Calculated properties

Crystal, Symmetry, System, experiment, Functional, Remark, Result
BaLaNbO5 (barium lanthanum niobium oxide), P2_12_12_1, -, -, r2SCAN, -, formation energy per atom -3.33 eV atom⁻¹
LiC5H3O2N4·2H2O, P1, -, -, r2SCAN, signs depend on the cell's orientation, NLO coefficient d31 0.48 pm/V; NLO coefficient d16 -0.39 pm/V; NLO coefficient d32 0.27 pm/V; NLO coefficient d13 0.14 pm/V
Hf2TiVO8 (hafnium titanium vanadium oxide), Immm, -, -, HSE06, -, calculated band gap 2.86 eV
Zr-Nb-Fe compound Zr3NbFe4, P4/mmm, -, -, r2SCAN, -, bulk modulus B 144 GPa
AlInAsSb, P222_1, -, -, PBEsol, -, lowest zone-centre optic mode frequency (negative when imaginary) 39.86 cm^-1
hexagonal Ru7B3(0001)/hexagonal lanthanum(0001) interface, -, -, -, r2SCAN+rVV10, -, W_sep 4.04 J m⁻²; d_min (film–substrate) 2.64 Å; contact potential V_c 1.27 eV
Cr3Te2Se2, P-3m1, -, -, r2SCAN+rVV10, -, density 6.04 g/cm^3; energy relative to competing phases 58 meV atom⁻¹; cohesive energy per atom 3.66 eV atom⁻¹; total DOS at the Fermi energy 0.36 per eV per atom
Pb2ReF8 (lead rhenium fluoride), P-1, -, -, r2SCAN+rVV10, -, valence band DOS mass 9.5 m_e; effective density of states in the valence band at 300 K 7.3e+20 per cm³; E(VB) − E(VB−1) in the spin channel of the valence-band maximum 0.00 eV
Ag-Ni-In compound AgNi8In3, R3m, on the lattice of AgCu8In3, -, PBEsol, -, magnetization M 0.10 μB per atom
1T-SiTe2, -, -, SiTe2 (phase not stated): density = 4.39 g/cm³, r2SCAN+D3(BJ), -, length of lattice vector a 3.779 Å; unit cell dimension c 6.736 Å; density 5.647 g/cm^3; mean nearest-neighbor separation 2.709 Å; shortest bond length from Si to its first coordination sphere 2.709 Å; maximum distance from Si to its first-shell neighbors 2.709 Å
MgMn2P2O8F2, P1, -, -, r2SCAN + spin-orbit coupling, -, MAE/V 0.45 MJ/m³; magnetic anisotropy energy (MAE) 0.25 meV per magnetic atom; anisotropy field 2.1 T; magnetic hardness parameter 1.43; upper bound on (BH)_max 55 kJ/m³; spin-only magnetisation 0.53 T
Sr-Ag-Cd compound SrAg3Cd2, P6/mmm, -, -, r2SCAN, -, "CIELAB lightness L* 89; CIELAB red-green coordinate a* 2; CIE 1976 b* coordinate 10; CIE 1976 a,b chroma 10"
Ba3U2VO9, P-3m1, -, -, r2SCAN+U, -, maximum sphere-projected spin moment 2.09 μ_B
Mg-Au-Zn compound MgAuZn, P-62m, -, -, r2SCAN, -, spectral reflectance R(λ) at 450 nm 83 %; spectral reflectance R(λ) at 550 nm 83 %; spectral reflectance R(λ) at 633 nm 83 %; spectral reflectance R(λ) at 650 nm 83 %
KNaSnF6, Pna21, -, -, r2SCAN, -, refractive index n_a (E ∥ a) 1.376; refractive index for polarisation parallel to the b-axis 1.383; index of refraction for c-polarized light 1.379
Rb2CuBr2Cl2, Cmce, -, -, r2SCAN+U+rVV10, -, site-averaged Cu spin moment (incl. induced contributions) 1 μ_B
C30H28N2O4S4, P-1, -, -, r2SCAN+rVV10, -, electric field gradient (EFG) V_zz at nitrogen nuclei -7.44 ×10²¹ V/m²; (V_xx − V_yy)/V_zz at the N site 0.05; magnitude of C_Q(N) 3.68 MHz; highest nuclear quadrupole resonance frequency of nitrogen 2.80 MHz
AlGaIr2Fe2Zr2, P-4m2, -, -, r2SCAN, -, magnetization M 0.00 μB per atom
K2GeF6, P-3m1, F vacancy, -, r2SCAN with HSE06 band edges, -, trap level E_t − E_v (+/0) 5.66 eV; trap depth E_c − E_t (+/0) 3.08 eV; trap level E_t − E_v (0/−) 6.21 eV; trap depth E_c − E_t (0/−) 2.53 eV
MgZnS2 (magnesium zinc sulfide), P-4m2, -, -, r2SCAN+rVV10, -, V/N 20.9 A^3/atom
Zn2OS, I-42d, -3.6% biaxial strain in the (100) plane, ZnO0.5S0.5 (alloy): band gap = 2.6 eV (film), HSE06, -, calculated band gap 2.58 eV
Rh-Ir-Pt compound RhIrPt, P3m1, -, -, r2SCAN, -, free-carrier plasma frequency 7.82 eV; RMS Fermi velocity 5.06 ×10⁵ m/s; figure of merit ρ_0λ 4.52 ×10⁻¹⁶ Ω m²; smallest intraband plasma frequency 6.86 eV; maximum plasma frequency 8.26 eV; resistivity–mean free path product along the best axis 4.11 ×10⁻¹⁶ Ω m²
YCrFeSi2 (yttrium chromium iron silicide), I-4m2, -, -, r2SCAN, -, bulk modulus B 130 GPa
Mg2Na2AsP, P4mm, -, -, r2SCAN, -, electron effective mass m* 0.23 m_e
Ni-Cu compound NiCu6, C2/m, -, -, MEAM (force field), -, bulk modulus B 149 GPa
Ga2GeTe, I-42d, -, -, PBEsol, doubtful: two programs disagree under PBEsol, "mean κ_lat (T = 300 K) 9.267 W m⁻¹ K⁻¹; 300 K lattice thermal conductivity (LTC) transverse to the c axis 9.468 W m⁻¹ K⁻¹; κ_L,c(300 K) 8.864 W m⁻¹ K⁻¹; directionally averaged lattice thermal conductivity at 300 K without isotope scattering 9.526 W m⁻¹ K⁻¹"
amorphous Si60Al40 oxide, -, -, -, r2SCAN+rVV10, a learned potential made the glass, density 2.42 g/cm^3
Ag3SbO4, P4_122, -, -, r2SCAN, -, density 7.58 g/cm^3; energy relative to competing phases 6 meV atom⁻¹; cohesive energy per atom 3.59 eV atom⁻¹
hexagonal sodium arsenide (10-11) grown on hexagonal SrP(10-10), -, -, -, r2SCAN+rVV10 with HSE06 band edges, -, valence band offset of the film with respect to the substrate -0.40 eV; conduction band offset of the film with respect to the substrate -0.82 eV
calcium ferrite-type Al2MgO4, Pnma, "vacant magnesium site (Vac_Mg), in the growth that favours it most", -, r2SCAN with HSE06 band edges, further charges may be stable, ΔE_f(q = +2) with the Fermi energy at the VBM 1.17 eV; ΔE_f(q = 0) with the Fermi energy at the VBM 2.87 eV; ΔE_f(q = -1) with the Fermi energy at the VBM 3.74 eV; ΔE_f(q = -2) with the Fermi energy at the VBM 5.53 eV
TiPtCu4, F-43m, +4.5% shear strain between [110] and [001], -, SG4, -, mean density of states in a window of roughly ±0.2 eV centred on E_F 0.379 states/eV per atom; total energy per atom referenced to zero strain 5.811 meV atom⁻¹; shear stress 3.466 GPa
Li2PdF6 (lithium palladium fluoride), P4_2/mnm, electron carriers, -, HSE06 + spin-orbit coupling, -, maximum power factor divided by relaxation time at 300 K 46 ×10¹⁰ W/(m K² s); maximum power factor divided by relaxation time at 600 K 50 ×10¹⁰ W/(m K² s); maximum power factor divided by relaxation time at 900 K 45 ×10¹⁰ W/(m K² s)